[derived from AMSET without the carriers' screening of phonons (r2SCAN's bands fitted to HSE06's, with spin-orbit coupling), and from the phonons' Boltzmann equation (r2SCAN+rVV10)] Ba₂CeThAs₄ (Imma), temperature: 600, bands: hse06, carriers: holes, doping: 19: ZT_max (p-type, T = 600 K, κ_ph scaled from 300 K) = 0.31